{"compound": "Al2Si2O7", "space_group": "C2/c", "system": "CB electrons", "method": "r2SCAN + SOC", "(S²σ/τ)_max at room temperature [×10¹⁰ W/(m K² s)]": 2.8, "(S²σ/τ)_max at T = 600 K [×10¹⁰ W/(m K² s)]": 7.7, "(S²σ/τ)_max at T = 900 K [×10¹⁰ W/(m K² s)]": 14}